Computed values

* Ga7Zn5Ca (Imm2): r2SCAN average Bader charge of Ca 1.37 e, average Bader charge of Zn -0.04 e, average Bader charge of Ga -0.17 e
* HfNiCuSi2 (I-4m2): r2SCAN (remark: metallic, and in good metals electrons carry most of the heat) κ_e (Wiedemann–Franz, 300 K) 62 W/m·K, B/G 1.98, longitudinal elastic wave velocity (v_l) 5.84 km/s, v_t 3.20 km/s, average acoustic velocity 3.57 km/s, T_Debye 445 K, minimum lattice thermal conductivity 1.2 W/m·K